Computed values

With HISS+SOC, we obtain for Rb2TlI3 in Immm a lowest optical phonon at the zone centre (negative if imaginary) of 14.02 cm⁻¹.
With r2SCAN+D3(BJ), we obtain for GePTe3 in R-3 (+1.5% equibiaxial strain in (0001)) (remark: doubtful: it relaxed to a cell whose proportions differ from the given one's by over 8%) a lowest optical phonon at the zone centre (negative if imaginary) of 34.55 cm⁻¹.
Calculations on C-type lutetium pyrosilicate (P = 4 GPa) with DFT (PBEsol) yield a lowest optical phonon at the zone centre (negative if imaginary) of 88.14 cm⁻¹, a mean electronic relative permittivity of 3.343 and a long-wavelength refractive index (mean over directions) of 1.828. Experimentally, Lu2Si2O7 (C2/m) has a refractive index of 1.74 (Ce-doped).
Calculations on ZrSn2S4Se2 in Cm (+1.5% equibiaxial strain in (010)) with rVV10 yield a lowest optical phonon at the zone centre (negative if imaginary) of 37.55 cm⁻¹.